DFT results

Q: What does DFT-r2SCAN give for Sc3NiCu2 (space group Cmmm) (-1.5% biaxial strain in the (001) plane)?
A: The atomic volume is 16.3 Å3/atom.

Q: What does r2SCAN+rVV10 give for AgTl2Br2Cl2 (space group Pmm2)?
A: The energy above the hull (EAH) is 78 meV atom⁻¹, the cohesive energy of the solid is 2.71 eV per atom, the density is 5.56 g/cm³ and the formation energy with SOC is -0.740 eV per atom.

Q: What does DFT-r2SCAN give for La2Ga (space group Pnma)?
A: The g(E_F) is 0.62 per eV per atom.

Q: What does DFT-HSE06 give for B3As2Sb (space group P-4m2) (at the lattice parameters of B3P2Sb)?
A: The lowest ω_opt(Γ) (< 0 if imaginary) is 99.72 cm-1.